Simulation summary

[r²SCAN] BaZn2(AsO4)2 in R-3: vibrational entropy (50 K) = 26 J/(mol K), vibrational entropy (100 K) = 84 J/(mol K), vibrational entropy (200 K) = 195 J/(mol K), vibrational entropy (298 K) = 285 J/(mol K), vibrational entropy (600 K) = 478 J/(mol K), vibrational entropy (1000 K) = 634 J/(mol K)
[PBEsol+DMFT] HfW2MoSi4 in Pm: electronic heat capacity coefficient γ = 8.048 mJ/(mol K²)
[r²SCAN] Co3NiRh4 in I4/mmm: energy above hull = 36 meV/atom, cohesive energy = 5.06 eV/atom, states at Fermi level = 0.86 per eV per atom, unenhanced Sommerfeld coefficient = 16.24 mJ/(mol K²), density = 10.61 g/cm³
[PBEsol+DMFT] Ag3PdSc4 in P4/mmm, No. 123: electronic heat capacity coefficient γ = 13.520 mJ/(mol K²)
[r²SCAN] PtRhRuNb in Pmmm, No. 47: energy above hull = 0.0 meV/atom, cohesive energy = 6.52 eV/atom, states at Fermi level = 0.46 per eV per atom, unenhanced Sommerfeld coefficient = 4.36 mJ/(mol K²), density = 13.83 g/cm³, formation energy with spin-orbit coupling = -0.553 eV/atom
[r²SCAN] a-Zr0.58N0.34Pd0.08 (remark: a learned potential made the glass; some cells are partly ordered): vibrational entropy at 300 K = 3.19 k_B per atom, zero-point energy = 48.4 meV/atom
[r²SCAN] Zr4AlC2S in P-6m2: energy above hull = 22 meV/atom, cohesive energy = 6.72 eV/atom, states at Fermi level = 0.23 per eV per atom, unenhanced Sommerfeld coefficient = 4.24 mJ/(mol K²), density = 5.65 g/cm³
[r2SCAN, harmonic, at constant volume] SnAs2O7 in C2, No. 5: harmonic heat capacity at 298 K by r2SCAN = 177 J/(mol K)
[r²SCAN] HfLa2CaP4 in P2/m, No. 10: energy above hull = 89 meV/atom, cohesive energy = 5.28 eV/atom, states at Fermi level = 0.11 per eV per atom, unenhanced Sommerfeld coefficient = 2.08 mJ/(mol K²), density = 5.34 g/cm³, formation energy with spin-orbit coupling = -1.550 eV/atom
[r²SCAN] PdRhLaGe2 in P4/nmm, No. 129: energy above hull = 2 meV/atom, cohesive energy = 5.17 eV/atom, states at Fermi level = 0.40 per eV per atom, unenhanced Sommerfeld coefficient = 4.75 mJ/(mol K²), density = 8.63 g/cm³
[r²SCAN] AlNi4Ce in Cmmm, No. 65: energy above hull = 0.0 meV/atom, cohesive energy = 4.82 eV/atom, states at Fermi level = 1.00 per eV per atom, unenhanced Sommerfeld coefficient = 14.10 mJ/(mol K²), density = 7.92 g/cm³
[r²SCAN] ScLa2Ca in P4/mmm, No. 123: energy above hull = 76 meV/atom, cohesive energy = 3.42 eV/atom, states at Fermi level = 1.18 per eV per atom, unenhanced Sommerfeld coefficient = 11.12 mJ/(mol K²), density = 4.17 g/cm³
[r²SCAN] Cu3PtLa3 in Imm2, No. 44: energy above hull = 58 meV/atom, cohesive energy = 4.61 eV/atom, states at Fermi level = 0.83 per eV per atom, unenhanced Sommerfeld coefficient = 13.79 mJ/(mol K²), density = 7.97 g/cm³, formation energy with spin-orbit coupling = -0.440 eV/atom
[PBEsol+DMFT] Pd3GeSe5 in R3: electronic heat capacity coefficient γ = 5.265 mJ/(mol K²)
[r²SCAN] Rh7Er4Ge6 in Im-3m, No. 229: energy above hull = 0.0 meV/atom, states at Fermi level = 0.48 per eV per atom, unenhanced Sommerfeld coefficient = 19.4 mJ/(mol K²), density = 10.61 g/cm³
[r²SCAN] Pd2Al alloyed with Ag at 3 of 16 Pd positions: volume change on forming from the elements = -5.56 %, heat of formation = -0.724 eV/atom, energy above competing phases = 0.033 eV/atom
[r²SCAN] Pd13Fe3 in Amm2, No. 38: energy above hull = 17 meV/atom, cohesive energy = 4.33 eV/atom, states at Fermi level = 0.61 per eV per atom, unenhanced Sommerfeld coefficient = 22.9 mJ/(mol K²), density = 11.06 g/cm³
[r²SCAN] CuNiLa2Ge2 in P-6m2, No. 187: energy above hull = 9 meV/atom, cohesive energy = 4.77 eV/atom, states at Fermi level = 0.41 per eV per atom, unenhanced Sommerfeld coefficient = 5.76 mJ/(mol K²), density = 6.96 g/cm³
[r²SCAN] TbRhGe2 in Immm: energy above hull = 0.0 meV/atom, states at Fermi level = 0.25 per eV per atom, unenhanced Sommerfeld coefficient = 2.36 mJ/(mol K²), density = 8.97 g/cm³
[PBEsol+DMFT] VNb2CN2 in I4/mmm, on the lattice of TiNb2CN2: electronic heat capacity coefficient γ = 9.876 mJ/(mol K²)
[r²SCAN] Ni4Mg2Si3 in Cmce, No. 64: energy above hull = 24 meV/atom, cohesive energy = 4.46 eV/atom, states at Fermi level = 0.41 per eV per atom, unenhanced Sommerfeld coefficient = 8.64 mJ/(mol K²), density = 5.30 g/cm³
[r2SCAN+DMFT at 600 K with a fixed double counting] Cu3Co2Y in Pmma, No. 51, double counting: fixed, bands: r2scan, kelvin: 600: magnetic ions' share of the states at the poorer edge of the gap by DMFT, taken as 0 if there is no gap or a wide band sets it = 0.00 %, electronic heat capacity coefficient by DMFT = 37.2 mJ/(mol K²)
[r²SCAN] Hf5N2 in C2/c: energy above hull = 24 meV/atom, cohesive energy = 7.07 eV/atom, states at Fermi level = 0.56 per eV per atom, unenhanced Sommerfeld coefficient = 9.17 mJ/(mol K²), density = 13.26 g/cm³, formation energy with spin-orbit coupling = -1.161 eV/atom
[r2SCAN+rVV10] BaSiAs2 in I-42d, No. 122: vibrational entropy (50 K) = 21.6 J/(mol K), vibrational entropy (100 K) = 56.4 J/(mol K), vibrational entropy (200 K) = 108.4 J/(mol K), vibrational entropy (298 K) = 144.0 J/(mol K), vibrational entropy (600 K) = 210.4 J/(mol K), vibrational entropy (1000 K) = 260.8 J/(mol K)